ZnBeS2 [P-4m2] by DFT-PBE -> θD from elastic constants 471.6 K
NiIrRu2 [P3m1] by DFT-PBEsol -> θD from elastic constants 459.6 K
AlBNSb [R3m] by DFT-PBEsol -> θD from elastic constants 465.8 K
PtPdGe [I-4m2] by DFT-r2SCAN -> θD from elastic constants 245.7 K
NbSiC2 [P-4m2] by DFT-PBE -> θD from elastic constants 473.0 K
VTiC [R3m] by DFT-PBEsol -> θD from elastic constants 441.6 K
In2AlN3 [P3m1] by DFT-PBEsol -> θD from elastic constants 454.1 K
Ca4Se3O [Pm-3m] by PET-OMAD-S (machine-learned potential) -> θD from elastic constants 371.5 K
PtPdSr [Imma], SL with (m, n) = (1, 1) by PET-OMat-S (machine-learned potential) -> θD from elastic constants 234.6 K
ordered Zn0.5Hg0.5Te [P-4m2] by DFT-PBE -> θD from elastic constants 163.6 K
Al2ScInN4 [R-3m] by DFT-PBEsol -> θD from elastic constants 787.7 K
RhCuAl2 [P4/mmm] by DFT-PBEsol -> θD from elastic constants 457.1 K
Zn2BeS2Se [P3m1] by DFT-PBEsol -> θD from elastic constants 369.8 K
L12 Ir3Zr [Pm-3m] by DFT-PBEsol -> θD from elastic constants 404.5 K
In2AlNP2 [Imm2] by DFT-PBEsol -> θD from elastic constants 356.1 K
RbKSn2O3 [R-3m] by DFT-PBEsol -> θD from elastic constants 250.1 K
Al2RhTi [P-6m2] by DFT-PBEsol -> θD from elastic constants 490.9 K
Nb2Si [P-3m1] by DFT-PBEsol -> θD from elastic constants 326.4 K
KYS2 [R-3m], +0.75% biaxial strain in the (0001) plane by DFT-PBEsol -> θD from elastic constants 344.7 K
NbTiN2 [P-6m2] by DFT-PBEsol -> θD from elastic constants 794.5 K
AlGa2As2Sb [I-4m2] by DFT-PBEsol -> θD from elastic constants 310.9 K
Ag3RbBr4 [Pm-3m] by PET-OMAD-S (machine-learned potential) -> θD from elastic constants 146.2 K
GaYN2 [P-4m2] by DFT-PBEsol -> θD from elastic constants 340.6 K
WTiC [P3m1] by DFT-PBEsol -> θD from elastic constants 485.7 K